Computed values

r2SCAN+rVV10 run on CuPO3 (space group Pbcm) finished: electron mass (along b) = 0.77 m_e, electron mass (along c) = 0.77 m_e, electron mass (along a) = 0.94 m_e
r2SCAN meta-GGA run on Sr6Pd5 (space group Immm, #71) finished: mean Bader charge (Sr) = 1.27 e, mean Bader charge (Pd) = -1.52 e
HSE06 hybrid DFT run on 4H-SiC (space group P63mc), Be on Si's site next to Sc on Si's site (remark: Be_Si–Sc_Si(+1) can rearrange into a lower defect; Be_Si–Sc_Si can rearrange into a lower defect) finished: binding energy (positive if they attract) (Fermi level at the valence band's top) = 1.39 eV
r2SCAN with HSE06 band edges run on TaIr on Cd2SeTe(110) (remark: this method failed its lab check) finished: electron barrier = -0.36 eV, hole barrier = 1.46 eV
r2SCAN+rVV10 run on C12H14O6 (space group C2221, #20) finished: energy above hull = 196 meV/atom, cohesive energy = 4.87 eV/atom, density = 1.51 g/cm³
HSE06 hybrid DFT run on cinnabar HgTe, Ca on the Hg site, 1 of 12 replaced finished: calculated widest gap near the Fermi level = 1.121 eV, calculated gap between filled and empty levels = 1.121 eV [measured: undoped HgTe (phase not stated): band gap = 0.0 eV (zero-gap material)]
r2SCAN meta-GGA run on K3TbF6 (111) (space group P21/c, #14) finished: surface energy = 0.4 J/m²
r2SCAN with HSE06 band edges run on Cu2In2TeS3 (space group C2, #5), Sn on the In site finished: zero phonon line (hole capture at charge 0) = 0.85 eV, relaxation energy (hole capture at charge 0) = 0.37 eV, mean phonon energy (hole capture at charge 0) = 17 meV, lower bound on the Huang Rhys factor (hole capture at charge 0) = 21.9, classical barrier to nonradiative capture (hole capture at charge 0) = 0.16 eV, emission peak if radiative (hole capture at charge 0) = 0.49 eV
r2SCANh run on Li2HfSe3 (space group C2/m, #12) finished: energy of formation = -1.6 eV per atom
HSE06, on r2SCAN's cells run on NdNb2O6F (space group Imma, #74) (remark: 4f levels left out) finished: HSE06 gap's slope with pressure = 19.9 meV per GPa, slope of the HSE06 band gap with the logarithm of the volume = -2.80 eV
r2SCAN meta-GGA run on Zr4Ge2CN (space group P-3m1, #164) finished: energy of formation = -1.1 eV per atom
r2SCAN+U run on Mn2FeTaO6 (space group R3) finished: electron mass (in the ab plane) = 13 m_e